Computed values

- FeCo₃Al₂ [No. 123]: PBEsol+DMFT at 600 K with a fixed double counting magnetic-ion contribution to the states at the poorer edge of the DMFT gap (0 if there is no gap or a wide band sets it) 0.00 %, DMFT lasting moment m averaged over the Fe sites 2.55 Bohr magnetons
- Ba2ZnCd [P4/mmm]: PBEsol calculated band gap E_g 0.0 eV
- Mg₂Pt₅Sb [No. 55]: r2SCAN reflectance at 450 nm 59 %, reflectance at 550 nm 67 %, reflectance at 633 nm 68 %, reflectance at 650 nm 68 %
- a-Si₀.₅Mg₀.₄Li₀.₁Ox: r2SCAN+rVV10 (remark: a learned potential made the glass) density ρ 2.61 g cm⁻³
- Sr₃LaMn₂W₂O₁₂ [No. 4]: r2SCAN+U bandgap calculated with spin–orbit coupling (SOC) 0.60 eV
- BiPaCl₂F₆ [No. 59]: r2SCAN+rVV10 formation energy per atom -3.0 eV per atom
- B2 CoAl [No. 221], +4.5% shear strain between [001] and [110]: HSE06 lowest ω_opt(Γ) (< 0 if imaginary) 308.5 1/cm
- Cs₂KOsO₆ [No. 113]: HSE06 calculated band gap E_g 2.7 eV
- Sr2CeHfO6 [P21/c]: r2SCAN number of electrons in occupied 5d states per Ce atom 1.5, centroid of the occupied Ce 5d PDOS (E_VBM = 0) -2.25 eV, number of electrons in occupied 4f states per Ce atom 0.9, centroid of the occupied Ce 4f PDOS (E_VBM = 0) -0.89 eV, number of electrons in occupied 5d states per Hf atom 1.7, centroid of the occupied Hf 5d PDOS (E_VBM = 0) -2.40 eV
- HfH₂(112)/BeS(100) stack, lattice match 2: r2SCAN+rVV10 with HSE06 band edges (remark: this method failed a lab check: a barrier's change between two metals on one substrate) Φ_Bn 1.06 eV, Φ_Bp 3.02 eV
- CaAg₃Al₃ [No. 11]: r2SCAN formation energy per atom -0.2 eV per atom
- Sc6AlN7 [Immm], -0.8% biaxial strain in the (001) plane: r2SCAN lowest ω_opt(Γ) (< 0 if imaginary) 33.50 1/cm
- Rh₃NiAl₄ [No. 123]: PBEsol C33 262.7 GPa, C44 121.2 GPa, VRH Poisson's ratio 0.302, polycrystalline P-wave velocity 6.491 km/s, transverse wave speed c_T in a polycrystalline solid 3.458 km/s, Debye temperature from elastic constants 491.7 K
- CaRhSiN [No. 129]: MACE-MPA-0 (machine-learned potential) formation energy per atom -1.1 eV per atom
- amorphous LaYO3 on 4H-SiC: r2SCAN with hybrid band edges (remark: a learned potential made the glass) ΔE_v (barrier for holes) 2.29 eV
- NaGaSTe [No. 9]: MACE-MPA-0+D3(BJ) (machine-learned potential) (remark: doubtful: it relaxed to a cell whose proportions differ from the given one's by over 8%) formation energy per atom -0.8 eV per atom